Computed values

Calculations on interstitial Ti in amorphous Ta2O5 (mean over sites) with HSE (remark: this method failed its lab check; a learned potential made the glass; only 3 of 6 sites gave a value) yield an effective correlation energy U (charge +2) of -0.07 eV. Calculations on a Ti_{i} center in amorphous TiO2 (mean value for the sites sampled) with HSE (remark: this method failed its lab check; a learned potential made the glass; only 3 of 6 sites gave a value) yield an effective correlation energy U (charge +3) of 0.85 eV. With HSE, we obtain for a Ru_{i} center in amorphous ZrO2 (mean value for the sites sampled) (remark: this method failed its lab check; a learned potential made the glass) an effective correlation energy U (charge +3) of 0.67 eV, an effective correlation energy U (charge +2) of 1.09 eV and an effective correlation energy U (charge +1) of 0.16 eV. Calculations on a W_{Al} center in amorphous Al2MgO4 (mean value for the sites sampled) with HSE (remark: this method failed its lab check; a learned potential made the glass) yield an effective correlation energy U (charge +2) of 1.02 eV, an effective correlation energy U (charge +1) of 0.95 eV and an effective correlation energy U (charge 0) of 0.91 eV.